half-Heusler ZrCoSb (space group F-43m) by r2SCAN shifted to the HSE06 gap → absorption coefficient at 589 nm from direct transitions 0.00 per μm, photovoltaic efficiency limit of a 0.5 μm film from direct optical transitions 6.7 %
Li2CuSb (space group F-43m) by r2SCAN shifted to the HSE06 gap → absorption coefficient at 589 nm from direct transitions 15 per μm, photovoltaic efficiency limit of a 0.5 μm film from direct optical transitions 10.0 %
cubic Fr₂AgBiI₆ (space group Fm-3m, No. 225) by r2SCAN shifted to the HSE06 gap with spin–orbit coupling → absorption coefficient at 589 nm from direct transitions 22 per μm, photovoltaic efficiency limit of a 0.5 μm film from direct optical transitions 13.6 %
cubic TlPd₃O₄ (space group Fm-3m, No. 225) by r2SCAN shifted to the HSE06 gap → absorption coefficient at 589 nm from direct transitions 0.00 per μm, photovoltaic efficiency limit of a 0.5 μm film from direct optical transitions 7.8 %
antiperovskite Mg₃BiN by r2SCAN shifted to the HSE06 gap → absorption coefficient at 589 nm from direct transitions 12 per μm, photovoltaic efficiency limit of a 0.5 μm film from direct optical transitions 26.0 %
cubic Cs₂RbIrO₆ (space group Fm-3m, No. 225) by r2SCAN shifted to the HSE06 gap → absorption coefficient at 589 nm from direct transitions 14 per μm, photovoltaic efficiency limit of a 0.5 μm film from direct optical transitions 23.0 %
ThOs4P12 (space group Im-3) by r2SCAN shifted to the HSE06 gap → absorption coefficient at 589 nm from direct transitions 11 per μm, photovoltaic efficiency limit of a 0.5 μm film from direct optical transitions 8.6 %